Simulation summary

With HSE06, we obtain for GaAl4P4As (space group R3m) (+2.4% shear strain between [0001] and [11-20]) a calculated smallest direct gap of 2.716 eV, a m_h* (harmonic average over directions) of 0.341 m0 and a median optical excitation energy of 5.592 eV.
Calculations on the VPd₂/AlAs(110) interface with r2SCAN yield a specific interface energy γ_i of 0.33 J/m².
Calculations on RbAuUSe₃ (space group Cmcm, #63) with r2SCAN+rVV10 yield an E_f of -1.24 eV/atom.
Calculations on Hf₈Si (space group I4/mmm, #139) with MACE-MPA-0 (machine-learned potential) yield an atomic volume of 20.9 Å³/atom.
With r2SCAN, we obtain for MgAgAuIn (space group F4̄3m, #216) a real part of the dielectric function at 633 nm of -12 and an Im(ε) at 633 nm of 32.
With r2SCAN and HSE06, we obtain for Sr₂PtIrO₆ (space group C2/m, #12) a total (electronic + ionic) dielectric constant of 19.9.
Calculations on the (0001) surface of Bi2GeS4 (space group R-3m) with r2SCAN+rVV10 yield a surface ionization potential (IP) of 6.25 eV.
Calculations on ordered SnSe₁.₅S₀.₅ (space group Pm, #6) (calculated at 600 K) with r2SCAN+rVV10 yield a phonon frequency below which 50% of the heat is carried of 48 cm-1 and a phonon frequency below which 90% of the heat is carried of 104 cm-1.